## Ba3SrNb2O9 (P63/m, No. 176)
Boltzmann equation in r2SCAN results
average phonon linewidth-to-frequency ratio at 300 K from the Boltzmann transport equation with r2SCAN: 9.62 %